Experiment gives Na2SnSe3 (monoclinic) a density of 3.92 g/cm³ (experimental density). When sodium tin selenide (Na₂SnSe₃) in C2/m, no. 12 is calculated with r2SCAN+rVV10, the E above hull is 0.0 meV/atom, the cohesion energy is 3.26 eV atom⁻¹, the crystallographic density Dx is 4.62 g cm⁻³ and the heat of formation with spin-orbit effects included is -0.946 eV atom⁻¹. We ran r2SCAN+U+rVV10 on Bi2CoO3(SO4) in Pbcm and found that its E above hull is 2 meV/atom, its crystallographic density Dx is 6.90 g cm⁻³ and its heat of formation with spin-orbit effects included is -1.436 eV atom⁻¹. We ran r2SCAN+rVV10 on CsEuBrCl₂ in P4/mbm, no. 127 and found that its E above hull is 24 meV/atom, its cohesion energy is 3.96 eV atom⁻¹ and its crystallographic density Dx is 4.11 g cm⁻³. We ran r2SCAN+rVV10 on NaIrH2Cl8 in C2/m and found that its E above hull is 18 meV/atom, its cohesion energy is 2.84 eV atom⁻¹, its crystallographic density Dx is 3.14 g cm⁻³ and its heat of formation with spin-orbit effects included is -0.866 eV atom⁻¹.